Calculated properties

At the r2SCAN level, tetragonal ZrCuGeAs (P4/nmm) shows a unit cell volume (8 atoms) of 133.2 Å³.
At the PBEsol level, hexagonal CaYGeH (P-6m2) shows a unit-cell volume of 86.39 Å³ and a number of atoms in the cell of 4.
According to PBE+U, tetragonal Tl2MnSiO5 (P4/nmm) has a volume of the conventional unit cell of 262.6 Å³, a number of atoms in the cell of 18 and a volume per atom of 14.59 Å³.
At the PET-OMat-S (machine-learned potential) level, rhombohedral PtCu3 (R-3m) shows a unit cell volume (hexagonal axes, 12 atoms) of 156.2 Å³ and a volume per atom of 13.02 Å³.